DFT results

orthorhombic Fe4 Si2 Zr1 [Pnnm, orthorhombic], (211) facet by r2SCAN -> work function 4.30 eV
tetragonal Ni4 Pd3 Pt1 [I4/mmm, tetragonal], (100) facet, film thickness 3.8 Å by r2SCAN -> work function 4.89 eV
tetragonal Ge1 Nb1 Sc1 [P4/nmm, tetragonal], (001) facet, film thickness 22.1 Å by r2SCAN -> work function 2.61 eV
Cu5 Pd7, (100)-oriented slab, film thickness ca. 7 Å, Miller–Bravais indices {10-10} in the hexagonal parent, Zn substitution at the outermost Cu positions by LDA -> work function 5.30 eV
cubic ytterbium ruthenate (Yb2Ru2O7) [Fd-3m, cubic], (110) facet, terminated by 2 O over YbRu by r2SCAN -> work function 4.18 eV
monoclinic Ca3 Cu1 Sr1 [P21/m, monoclinic], (001) facet by r2SCAN -> work function 2.63 eV
Pd5Cd3 [I4/mmm], (114) surface by r2SCAN+rVV10 -> work function 4.66 eV
orthorhombic C2 Ca1 Mn1 Y1 [Pnma, orthorhombic], (010) facet by r2SCAN -> work function 3.60 eV
tetragonal Dy1 Fe2 Ge2 [I4/mmm, tetragonal], (103) facet, terminated by Fe over Ge by r2SCAN -> work function 4.08 eV
tetragonal ordered LaGa0.8Al0.2 [P4/mmm, tetragonal], (101) facet, film thickness 14.6 Å by PBEsol -> work function 3.28 eV
tetragonal Co3 Ta1 [I4/mmm, tetragonal], (100) facet, film thickness 3.6 Å by PBEsol -> work function 4.46 eV
nickel disilicide (NiSi2), (311)-oriented slab, thickness ≈ 15 Å by PBEsol -> work function 4.94 eV
Ta3AsSe2 [P-62m], (10-10) surface by PBEsol -> work function 3.84 eV
La2PdSb2 [P63mc], (0001) surface, ending in half a plane of La over Sb, La and Pd by r2SCAN+rVV10 -> work function 1.69 eV
hexagonal As1 Ga1 Hf4 N2 [P-6m2, hexagonal], (11-20) facet, film thickness 6.6 Å by r2SCAN -> work function 3.44 eV
CaW3O9 [P21/m], (102) surface by r2SCAN -> work function 3.99 eV
orthorhombic Ba1 Cu1 Sn2 [Cmcm, orthorhombic], (001) facet, film thickness 6.9 Å by vdW-DF-C09 -> work function 3.57 eV
ScZrTi2As2 [I4mm], (103) surface, ending in half a plane of As over Zr by r2SCAN -> work function 3.80 eV
tetragonal Si1 Ta1 Ti1 [P4/nmm, tetragonal], (101) facet, film thickness 9.6 Å by PBEsol -> work function 3.42 eV
Sr2MnReO6 double perovskite, (10-1) facet, terminated by O over O and O by r2SCAN -> work function 3.96 eV
Heusler ScAu2In, (100) facet, terminated by ScIn over 2 Au by r2SCAN -> work function 3.76 eV
Hf4TiN5 [R-3m], (10-17) surface by r2SCAN -> work function 2.80 eV
tetragonal Mo2 Rh1 V3 [P4/mmm, tetragonal], (110) facet, film thickness 4.3 Å by LDA -> work function 4.44 eV
Ti2CrGa5 [P4/mmm], (113) surface by r2SCAN -> work function 4.34 eV